crystal	space group	method	result
trigonal CaMg5P4	#164	PBEsol, with HSE06's band energies	acoustic phonon contribution to electron resistivity (to the nearest 5%) 5 %; electron momentum scattering time 17 fs; electron mobility along the highest-mobility axis (full matrix elements) 97 cm²/(V s); n-type Seebeck coefficient magnitude predicted by that model for 10¹⁸ carriers/cm³ 510 uV/K; n-type density-of-states effective mass from HSE06 bands 1.96 m0; acoustic-phonon contribution to the hole resistivity, to the nearest 5% 5 %
orthorhombic Cd2ZnS3	#44	PBEsol, with HSE06's band energies	acoustic phonon contribution to electron resistivity (to the nearest 5%) 0.00 %; electron momentum scattering time 47 fs; electron mobility along the highest-mobility axis (full matrix elements) 460 cm²/(V s); n-type Seebeck coefficient magnitude predicted by that model for 10¹⁸ carriers/cm³ 240 uV/K; n-type density-of-states effective mass from HSE06 bands 0.18 m0; weighted electron mobility μ(m*_DOS/me)^(3/2) 33 cm²/(V s)